Simulation summary

TaTiC2 [P4/mmm] / DFT (PBEsol) / unit-cell volume (Z = 1) 41.83 Å³
Zr4Ru3Cu [Pmmm] / DFT (r2SCAN) / unit-cell volume 138.6 Å³ / number of formula units Z 1
ZrV2O6F2 [P-3m1] / DFT (r2SCAN) / unit-cell volume (Z = 1) 178.1 Å³ / volume per atom 16.19 Å³
Fe2CoNi [P4/mmm] / DFT (LDA) / unit-cell volume (Z = 1) 40.13 Å³ / volume per atom 10.03 Å³
Pb4V2O4(Se2O5)(SeO3)4 [Fdd2] / DFT (PBEsol) / unit-cell volume 3973 Å³ / number of atoms in the cell 264
Na4C4As [P-3m1] / DFT (r2SCAN) / unit-cell volume (Z = 2) 357.7 Å³ / volume per atom 19.87 Å³
LiSr2US5 [Cmc21] / DFT (r2SCAN) / unit-cell volume (Z = 4) 881.3 Å³ / volume per atom 24.48 Å³
rhenium ditelluride (ReTe2) [P63/mmc] / rev-vdW-DF2 / unit-cell volume 156.4 Å³ / number of formula units Z 2 / volume per atom 26.06 Å³